Computed values

## MgAu2GeO4 in I-4
MACE-MPA-0 (machine-learned potential) results
volume of the unit cell: 232.8 Å³
number of formula units Z: 2
volume per atom: 14.55 Å³

## Nb4C3S2 in P-3m1
r²SCAN+rVV10 results
volume of the unit cell: 123.1 Å³
number of formula units Z: 1

## Ca3Fe2Si3O12 in Ia-3d
r2SCAN results
volume of the unit cell: 1754 Å³
number of atoms in the cell: 160

## Sr2HfPbO6 in Fm-3m
r2SCAN results
volume of the unit cell: 581.5 Å³
number of atoms in the cell: 40

## 21R-SiC in R3m
PW91 results
volume of the unit cell (hexagonal axes, 42 atoms): 447.9 Å³

## GeSe2 in I-42d
LDA results
remark: doubtful: it relaxed to a cell whose proportions differ from the given one's by over 8%
volume of the unit cell: 302.4 Å³
number of atoms in the cell: 12

## Ba2SrPbTe4 in P2/m
WC results
volume of the unit cell (Z = 1): 304.5 Å³

## Ta2W3Pb in Cmmm
PBEsol results
volume of the unit cell (12 atoms): 207.2 Å³
volume per atom: 17.27 Å³

## Na4SiGeSO5 in Cm
PBE results
volume of the unit cell: 380.1 Å³
number of formula units Z: 2

## Ga4Te2SeS in R3m
HSE06+D3 results
volume of the unit cell (hexagonal axes): 648.8 Å³
number of formula units Z: 3

## YCu4Zn2 in I4/mmm
PET-OMat-S (machine-learned potential) results
volume of the unit cell (14 atoms): 207.7 Å³

## BaCa3O4 in Pm-3m
PBEsol results
volume of the unit cell: 127.2 Å³
number of formula units Z: 1
volume per atom: 15.89 Å³

## NdCuOTe in P4/nmm
r2SCAN results
volume of the unit cell: 158.8 Å³
number of atoms in the cell: 8
volume per atom: 19.85 Å³

## Ag2ZnSiSeTe3 in Cm
HSE06 results
volume of the unit cell: 458.2 Å³
number of formula units Z: 2

## LiBa2Rh in R3m
r²SCAN+rVV10 results
volume of the unit cell (hexagonal axes): 422.0 Å³
number of formula units Z: 3

## Na2TlNbO4 in I-42m
HSE06 results
volume of the unit cell: 271.3 Å³
number of formula units Z: 2

## NbMoCuAl5 in Pmm2
r2SCAN results
volume of the unit cell: 119.5 Å³
number of atoms in the cell: 8

## Rb2PdBr2ClI in Amm2
PBEsol results
volume of the unit cell: 515.0 Å³
number of atoms in the cell: 14

## Zn4TiSiO8 in F-43m
r²SCAN+rVV10 results
volume of the unit cell (56 atoms): 566.7 Å³

## TiCoAgCu in F-43m
r2SCAN results
volume of the unit cell: 223.6 Å³
number of atoms in the cell: 16

## ordered SnSe0.2Te0.8 in R-3m
r²SCAN+SOC results
volume of the unit cell (hexagonal axes): 936.2 Å³
number of atoms in the cell: 30

## AgCuAsO4 in I-4
r2SCAN results
volume of the unit cell (14 atoms): 189.2 Å³

## LaTi3 in Cmmm
BEEF-vdW results
volume of the unit cell: 164.3 Å³
number of atoms in the cell: 8

## PdAu in R-3m
TPSS results
volume of the unit cell (hexagonal axes): 96.77 Å³
number of atoms in the cell: 6